Simulation summary

We ran DFT-r2SCAN on cubic K₄O₁₂Pu₃Sr in #229 and found that its conventional cell volume is 638.0 Å³ and its number of formula units Z is 2.
When trigonal AsIn₄N₂P in #156 is calculated with DFT-PBEsol, the conventional cell volume is 165.5 Å³ and the number of atoms in the cell is 8.
When Hf2MoAu in Fm-3m is calculated with MS2, the conventional cell volume is 291.1 Å³ and the number of atoms in the cell is 16.
When orthorhombic BiSbSe₃ in #62 is calculated with r²SCAN+rVV10, the conventional cell volume (Z = 4) is 561.2 Å³.